First-principles data

PET-OMat-S (machine-learned potential) run on Co2B in I4/mcm, #140 finished: conventional cell volume = 103.9 Å³, number of formula units Z = 4, volume per atom = 8.656 Å³
PET-OMat-S (machine-learned potential) run on Sc3AuGa3Si2 in P-62m finished: conventional cell volume (Z = 1) = 160.1 Å³
r²SCAN run on Sn2MgSr2Li in P21/c, #14 finished: conventional cell volume (24 atoms) = 698.4 Å³
PBEsol run on ScBiO3 in R3c, #161 finished: conventional cell volume (hexagonal axes, Z = 6) = 405.4 Å³